Computed values

At the PET-OMAD-S (machine-learned potential) level, Sc2InS in R3m shows a conventional cell volume (hexagonal axes) of 243.3 Å³, a number of formula units Z of 3 and a volume per atom of 20.27 Å³.
At the PET-OMAD-S (machine-learned potential) level, K3NaCu4Mo4N8 in I-4m2 shows a conventional cell volume of 633.4 Å³ and a number of formula units Z of 2.
At the r²SCAN+rVV10 level, Cu2Sb-type dimanganese antimonide shows a conventional cell volume (6 atoms) of 109.7 Å³.
According to PET-OMat-S (machine-learned potential), MnPt7Si2 in I4/mmm has a conventional cell volume (Z = 2) of 311.1 Å³.
According to r²SCAN, ScPd6Bi in P4/mmm has a conventional cell volume of 131.9 Å³, a number of formula units Z of 1 and a volume per atom of 16.49 Å³.
According to r²SCAN, Na3CuTe2 in Ibam has a conventional cell volume (24 atoms) of 667.4 Å³.
According to r²SCAN, ScAg2 in I4/mmm has a conventional cell volume of 111.3 Å³ and a number of formula units Z of 2.
According to r²SCAN, ScTi3Co3Pd9 in R-3m has a conventional cell volume (hexagonal axes) of 686.9 Å³ and a number of atoms in the cell of 48.
At the r²SCAN+U level, Fe3GaO6 in R3 shows a conventional cell volume (hexagonal axes, 30 atoms) of 301.5 Å³.
According to PBEsol, Li2NiH4 in I4/mmm has a conventional cell volume (14 atoms) of 111.8 Å³.
According to HSE06, HfV2TaC4 in Pmm2 has a conventional cell volume of 82.04 Å³, a number of atoms in the cell of 8 and a volume per atom of 10.26 Å³.
According to PET-OMAD-S (machine-learned potential), CsRbLiRhBr6 in P3m1 has a conventional cell volume (Z = 1) of 300.4 Å³ and a volume per atom of 30.04 Å³.
According to PET-MAD-S 1.6 (machine-learned potential), TaMoGe2Si2 in Amm2 has a conventional cell volume of 175.6 Å³ and a number of formula units Z of 2.
At the AM05 level, titanium in Im-3m shows a conventional cell volume of 33.47 Å³ and a number of atoms in the cell of 2.
According to r²SCAN, titania in P2/m has a conventional cell volume (36 atoms) of 460.4 Å³.
At the HSE06 level, TaGe in P213 shows a conventional cell volume of 132.9 Å³ and a number of formula units Z of 4.